DFT results

Compound; Symmetry; Method; Result
Er3Cu4Ge4 (erbium copper germanide); Immm, No. 71; r²SCAN; "elastic stiffness constant C11 215 GPa; elastic stiffness constant C12 74.1 GPa; elastic stiffness constant C13 54.7 GPa; elastic stiffness constant C22 193 GPa; elastic stiffness constant C23 58.5 GPa; elastic stiffness constant C33 222 GPa"
SrAcTcN4; P21/m; r²SCAN; "elastic stiffness constant C44 18.7 GPa; elastic stiffness constant C55 27.2 GPa; elastic stiffness constant C66 12.4 GPa; elastic stiffness constant C15 -23.5 GPa; elastic stiffness constant C25 -6.7 GPa; elastic stiffness constant C35 -30.4 GPa"